First-principles data

crystal; space group; method; calculated direct band gap [eV]
In4Mg2S5Se3; R3m; HSE; 2.27